Crystal  Symmetry  Theory  Result
Tl3PS4  Pnma  r2SCAN+rVV10  EFG Vzz (P) 0.67 ×10²¹ V/m²; quadrupole asymmetry parameter for phosphorus 0.23
RaBe2N2  I4/mcm  r2SCAN  EFG Vzz (N) 3.48 ×10²¹ V/m²; quadrupole asymmetry parameter for nitrogen 0.50; absolute value of eQV_zz/h at the nitrogen nucleus 1.72 MHz; maximum nitrogen nuclear quadrupole resonance (NQR) frequency 1.50 MHz
SrGd2F8  C2/m  r2SCAN  EFG Vzz (Sr) 4.57 ×10²¹ V/m²; quadrupole asymmetry parameter for strontium 0.30; absolute value of eQV_zz/h at the strontium nucleus 33.7 MHz; maximum strontium nuclear quadrupole resonance (NQR) frequency 5.58 MHz; EFG Vzz (Gd) 11.2 ×10²¹ V/m²; quadrupole asymmetry parameter for gadolinium 0.12
LaPt4Cu  P-6m2  r2SCAN  EFG Vzz (La) 9.54 ×10²¹ V/m²; quadrupole asymmetry parameter for lanthanum 0.00; absolute value of eQV_zz/h at the lanthanum nucleus 47.5 MHz; maximum lanthanum nuclear quadrupole resonance (NQR) frequency 10.2 MHz; EFG Vzz (Cu) -5.68 ×10²¹ V/m²; quadrupole asymmetry parameter for copper 0.00
CuRu2(P2O7)2  P-1  r2SCAN  EFG Vzz (Cu) -4.27 ×10²¹ V/m²; quadrupole asymmetry parameter for copper 0.19; absolute value of eQV_zz/h at the copper nucleus 22.7 MHz; maximum copper nuclear quadrupole resonance (NQR) frequency 11.4 MHz
FeNi4Ir  Cmmm  r2SCAN  EFG Vzz (Fe) 3.17 ×10²¹ V/m²; quadrupole asymmetry parameter for iron 0.05
LaAgZnAl2  I-4m2  r2SCAN  EFG Vzz (La) 4.86 ×10²¹ V/m²; quadrupole asymmetry parameter for lanthanum 0.00; absolute value of eQV_zz/h at the lanthanum nucleus 24.2 MHz; maximum lanthanum nuclear quadrupole resonance (NQR) frequency 5.19 MHz; EFG Vzz (Ag) -4.02 ×10²¹ V/m²; quadrupole asymmetry parameter for silver 0.00
Hf6BSb2  P-62m  r2SCAN  EFG Vzz (B) -0.98 ×10²¹ V/m²; quadrupole asymmetry parameter for boron 0.00; absolute value of eQV_zz/h at the boron nucleus 0.962 MHz; maximum boron nuclear quadrupole resonance (NQR) frequency 0.481 MHz; EFG Vzz (Sb) -1.56 ×10²¹ V/m²; quadrupole asymmetry parameter for antimony 0.00
YCuZnGe2  I-4m2  r2SCAN  EFG Vzz (Y) 2.12 ×10²¹ V/m²; quadrupole asymmetry parameter for yttrium 0.00; EFG Vzz (Cu) -1.24 ×10²¹ V/m²; quadrupole asymmetry parameter for copper 0.00; absolute value of eQV_zz/h at the copper nucleus 6.57 MHz; maximum copper nuclear quadrupole resonance (NQR) frequency 3.29 MHz
CaCuP  P-6m2  r2SCAN  EFG Vzz (Ca) -0.89 ×10²¹ V/m²; quadrupole asymmetry parameter for calcium 0.00; absolute value of eQV_zz/h at the calcium nucleus 0.879 MHz; maximum calcium nuclear quadrupole resonance (NQR) frequency 0.188 MHz; EFG Vzz (Cu) 10.8 ×10²¹ V/m²; quadrupole asymmetry parameter for copper 0.00
Ag2HgSiTe4  I-42m  r2SCAN+rVV10  EFG Vzz (Ag) -2.52 ×10²¹ V/m²; quadrupole asymmetry parameter for silver 0.00; quadrupole asymmetry parameter for silicon 0.00; EFG Vzz (Te) 39.7 ×10²¹ V/m²; quadrupole asymmetry parameter for tellurium 0.74
TaNbO5  Pnma  r2SCAN  EFG Vzz (Ta) 1.37 ×10²¹ V/m²; quadrupole asymmetry parameter for tantalum 0.09; absolute value of eQV_zz/h at the tantalum nucleus 105 MHz; maximum tantalum nuclear quadrupole resonance (NQR) frequency 22.5 MHz; EFG Vzz (Nb) -1.50 ×10²¹ V/m²; quadrupole asymmetry parameter for niobium 0.52